DFT results

HSE06 hybrid DFT gives YSbO4 (#13) a conventional cell volume of 152.4 Å³, a number of atoms in the cell of 12 and a volume per atom of 12.70 Å³.
r2SCAN meta-GGA gives Be3Cd2S3Se2 (#44) a conventional cell volume (20 atoms) of 388.9 Å³.
r²SCAN+rVV10 predicts that δ-MoN (#186) has a conventional cell volume of 159.7 Å³ and a number of formula units Z of 8.
DFT (PBEsol) predicts that TlRbGe2Cl6 (#146) has a conventional cell volume (hexagonal axes) of 867.2 Å³ and a number of atoms in the cell of 30.
r²SCAN+rVV10 predicts that Cd6K12Te11 (#8) has a conventional cell volume of 2199 Å³ and a number of formula units Z of 2.
r²SCAN+rVV10 gives FeC2N2SeS (Cm) (remark: not the ground state) a conventional cell volume of 241.8 Å³ and a number of atoms in the cell of 14.
DFT (PBEsol) gives TiHfTe4 (#115) a conventional cell volume (6 atoms) of 165.7 Å³.
MACE-MPA-0+D3(BJ) (machine-learned potential) predicts that In2AsPO6 (#160) has a conventional cell volume (hexagonal axes) of 471.9 Å³, a number of atoms in the cell of 30 and a volume per atom of 15.73 Å³.